Crystal  Symmetry  Method  Remark  Computed VBM–CBM gap [eV]
Ni₂O(SO₄)  I4₁/amd  HSE06 hybrid DFT  -  4.14
AlNbO₃  Pmn2₁  HSE06 hybrid DFT  -  1.76
Ti₂O(PO₄)₂  C2/m  HSE06 hybrid DFT  -  4.28
LaYNb₂O₈  I4̄  DD-r2SCANH  -  6.29
ordered Mg₁.₅Cd₀.₅Hf₂Pt₃  Pm  HISS  doubtful: the gap is so narrow that the bands may be crossed or inverted  0.12
Na4Cr3UO14  P-1  r2SCAN meta-GGA  -  2.44
V₃SeI₃Br₄  P1  HSE06 hybrid DFT  -  1.50
Ti₃SBr₇  P3m1  HSE06 hybrid DFT  -  2.00